At the PBEsol level, TiTa$_{2}$VC$_{4}$ (titanium tantalum vanadium carbide) (No. 123) shows a lowest optical-branch frequency at the BZ center (negative for an imaginary mode) of 152.1 1/cm. At the PBEsol level, MoSi2-type PdTi$_{2}$ (biaxial ε$_{∥}$ = +1.5%, (001) plane) shows a lowest optical-branch frequency at the BZ center (negative for an imaginary mode) of 152.4 1/cm, a basal-plane ρ$_{e}$-ph at 300 K of 14.36 μΩ cm, a phonon-limited resistivity along the c axis at 300 K of 19.63 μΩ cm, an electron-phonon coupling constant λ of 0.284 and an electron mean free path λ (300 K) of 7.632 nm.